DFT results

[the Bethe-Salpeter equation for an X-ray absorption spectrum (on r²SCAN's bands)] alpha-LiAlO2 in R-3m: BSE absorption cross-section at the first Li K-edge peak = 14.7 Mb
[the Bethe-Salpeter equation for an X-ray absorption spectrum (on r²SCAN's bands)] LiTlHPO3 in C2, #5: BSE absorption cross-section at the first Li K-edge peak = 0.970 Mb